First-principles data

We ran mBEEF on Au1 Ni1 Pd2 Sn4 (space group #164) and found that its volume of the unit cell is 156.1 Å³, its number of formula units Z is 1 and its volume per atom is 19.51 Å³.
We ran r2SCAN on RhPd9Cu2 (space group P4/mmm) and found that its unit-cell volume is 172.3 Å³ and its number of formula units Z is 1.
We ran r2SCAN on FeVO3 (space group Pna21) and found that its unit cell volume (Z = 8) is 419.6 Å³.
When Ag2 Ca1 Ni9 (space group #194) is calculated with PBE, the unit cell volume is 319.2 Å³ and the number of formula units Z is 2.
We ran r2SCAN on WCu (space group P-1) and found that its unit-cell volume is 1104 Å³, its number of atoms in the cell is 80 and its volume per atom is 13.80 Å³.
When Al4 Pd5 Zn1 (space group #123) is calculated with r2SCAN, the volume of the unit cell is 141.5 Å³ and the number of formula units Z is 1.
We ran r2SCAN on Li1 Lu1 O2 (space group #141) and found that its cell volume is 189.3 Å³ and its number of atoms in the cell is 16.
We ran PBEsol on HfZrSn2Se8 (space group I-4m2) and found that its volume of the unit cell is 648.9 Å³, its number of atoms in the cell is 24 and its volume per atom is 27.04 Å³.